DFT results

formula	space group	functional	result
Ag3AsSe4	I-42m	r2SCAN+rVV10	occupied Se 4p band center relative to the Fermi level -3.10 eV
La2Ni4InSb3	P-4m2	r2SCAN meta-GGA	occupied Sb 5p band center relative to the Fermi level -3.68 eV
IrInSb	F-43m	r2SCAN meta-GGA	occupied Sb 5s band center relative to the Fermi level -9.87 eV; Sb 5p electron count per atom (filled states) 3.1; occupied Sb 5p band center relative to the Fermi level -4.08 eV
RaZnAm2S5	I4/mcm	r2SCAN meta-GGA	occupied S 3p band center relative to the Fermi level -2.42 eV
La6SiSe2S3	C2/m	r2SCAN+rVV10	occupied Se 4p band center relative to the Fermi level -4.24 eV; S 3p electron count per atom (filled states) 4.5; occupied S 3p band center relative to the Fermi level -4.54 eV
LaAcNi2Sb2	P-3m1	r2SCAN meta-GGA	occupied Sb 5p band center relative to the Fermi level -3.10 eV